Within r²SCAN+rVV10 shifted to the HSE06 gap, C16H17N3O2 in P-1 is found to have a n(589 nm) at 22° from the a axis of 1.68, a real part of the refractive index at 589 nm with the electric field 49° off the b axis of 1.80 and an index of refraction at 589 nm for light polarized 16° from the c-axis of 1.85.